Calculated properties

Nb3CN2 [P-6m2], P substituting for N (site 2 of 3), 1 in 16
functional: DFT-PBEsol
substitution energy: 2.75 eV